V<sub>2</sub>CrS<sub>4</sub> (#2), point defect Co<sub>V</sub>, 1 in 8; r²SCAN (remark: doubtful); DOS within ~0.4 eV of E<sub>F</sub> 0.339 states/eV per atom; spin polarisation in the vicinity of the Fermi level 10.63 %; net spin magnetization integrated over the cell 4.278 μ_B; largest local magnetic moment (spin contribution) 2.857 μ_B
CSi<sub>5</sub> (#12); DFT-LDA; DOS within ~0.4 eV of E<sub>F</sub> 0.078 states/eV per atom
Sn<sub>3</sub>V<sub>2</sub>Se<sub>10</sub> (#164); PBEsol+SOC; DOS within ~0.4 eV of E<sub>F</sub> 0.440 states/eV per atom; largest local magnetic moment (spin contribution) 1.361 μ_B; maximum absolute site-resolved orbital moment m<sub>orb</sub> 0.027 μ_B
Ag8SbP2 (C2/m), on the lattice of Pd8SbP2; r²SCAN; DOS within ~0.4 eV of E<sub>F</sub> 0.214 states/eV per atom
Zr2Si (I4/mcm); GGA-PBEsol; DOS within ~0.4 eV of E<sub>F</sub> 0.599 states/eV per atom
WMo8 (I4/mmm); DFT-LDA; DOS within ~0.4 eV of E<sub>F</sub> 0.650 states/eV per atom
Al<sub>4</sub>Ag<sub>3</sub>AuSr<sub>2</sub> (#21), point defect In<sub>Al</sub> (site 2 of 3), 1 in 12; HISS; DOS within ~0.4 eV of E<sub>F</sub> 0.375 states/eV per atom
ordered Ba<sub>0.75</sub>Sr<sub>0.25</sub>GaSi (#187), -0.75% uniaxial strain along [0001]; r²SCAN; DOS within ~0.4 eV of E<sub>F</sub> 0.401 states/eV per atom; strain energy E<sub>s</sub> 0.399 meV per atom; stress along the uniaxial loading direction (positive for tension) -0.626 GPa
ordered Zr<sub>0.5</sub>Ti<sub>0.5</sub>Zn<sub>5</sub> (#12); WC; DOS within ~0.4 eV of E<sub>F</sub> 0.427 states/eV per atom
Ag<sub>6</sub>La<sub>2</sub>Ca (#191), point defect Ag<sub>i</sub>[0], 27-atom cell; GGA-PBEsol; DOS within ~0.4 eV of E<sub>F</sub> 0.666 states/eV per atom
pyrite-type SiAs2 (Pa-3); SCAN; DOS within ~0.4 eV of E<sub>F</sub> 0.153 states/eV per atom
AuV<sub>4</sub>C<sub>3</sub> (#194), point defect Ni<sub>Au</sub>, 25% Ni; r²SCAN; DOS within ~0.4 eV of E<sub>F</sub> 0.578 states/eV per atom
Fe<sub>3</sub>ZrB<sub>2</sub> (#191), point defect Cr<sub>Fe</sub>, 1 in 18; HSEsol; DOS within ~0.4 eV of E<sub>F</sub> 0.383 states/eV per atom; spin polarisation in the vicinity of the Fermi level 27.41 %; net spin magnetization integrated over the cell 37.07 μ_B; largest local magnetic moment (spin contribution) 2.674 μ_B
Sn<sub>2</sub>Si<sub>5</sub>C (#6), point defect Si<sub>C</sub>[0], 32-atom cell; r²SCAN; DOS within ~0.4 eV of E<sub>F</sub> 0.179 states/eV per atom
MgSc<sub>2</sub>CSn (#10); r2SCAN+D3(BJ)-ATM+SOC; DOS within ~0.4 eV of E<sub>F</sub> 0.152 states/eV per atom
InB<sub>4</sub>P<sub>3</sub>Sb<sub>2</sub> (#8); rev-vdW-DF2; DOS within ~0.4 eV of E<sub>F</sub> 0.113 states/eV per atom
SnAl<sub>3</sub>V<sub>4</sub>Ta<sub>4</sub> (#10); r2SCAN+D3(BJ); DOS within ~0.4 eV of E<sub>F</sub> 0.739 states/eV per atom; mixing enthalpy with respect to Imma TaVSn and Imma TaVAl -14.17 meV per atom
Ir<sub>7</sub>Cu (#225); GGA-PBEsol; DOS within ~0.4 eV of E<sub>F</sub> 1.227 states/eV per atom; VRH shear modulus G 184.1 GPa; Young's modulus (Voigt–Reuss–Hill average) 471.0 GPa; elastic stiffness c11 531.7 GPa; elastic stiffness c12 267.4 GPa; elastic stiffness c44 227.9 GPa
CaPd3Si2 (Imm2), Ge substituting for Si (site 2 of 2), 1 in 12; HSE12; DOS within ~0.4 eV of E<sub>F</sub> 0.266 states/eV per atom
Sc5SbTe5 (P-1), neutral Te vacancy (site 3 of 3), 33-atom cell; r²SCAN; DOS within ~0.4 eV of E<sub>F</sub> 0.499 states/eV per atom
MnNiSn (F-43m), Co substituting for Ni, 1 in 8; BLYP; DOS within ~0.4 eV of E<sub>F</sub> 0.683 states/eV per atom; spin polarisation in the vicinity of the Fermi level 13.91 %; net spin magnetization integrated over the cell 24.02 μ_B; largest local magnetic moment (spin contribution) 3.156 μ_B
NbTi<sub>2</sub>C<sub>2</sub>N (#107), point defect V<sub>Ti</sub>[0] (next to 2 C and 4 N), 30-atom cell; BEEF-vdW; DOS within ~0.4 eV of E<sub>F</sub> 0.286 states/eV per atom
HfAl2 (P6/mmm); r²SCAN; DOS within ~0.4 eV of E<sub>F</sub> 0.460 states/eV per atom; highest Gamma-point phonon wavenumber of the calculated cell 432.3 cm⁻¹
Zn<sub>2</sub>Ru<sub>3</sub>Si (#10); LDA (VWN); DOS within ~0.4 eV of E<sub>F</sub> 0.934 states/eV per atom